HgReCl6 (R-3, rhombohedral)
functional: r²SCAN+rVV10
gain of a spin spiral over the lowest collinear order: 0.0 meV per magnetic atom
share of a twist's cost that competing couplings take away: 85 %
angle from collinear of the spiral's nearest spins that turn: 0.00 °
twist of the spin spiral: 0 ° per nm

HfFeGe (P-62m, hexagonal)
functional: r2SCAN
gain of a spin spiral over the lowest collinear order: 0.0 meV per magnetic atom
twist of the spin spiral: 0 ° per nm
angle from collinear of the spiral's nearest spins that turn: 0.00 °